First-principles data

compound	space group	system	method	surface ionization potential (IP) [eV]
double perovskite Ba2MnMoO6(111)	Fm-3m	top layer a half layer of Mn, then BaO3, from the bulk band edges	HSE06	4.0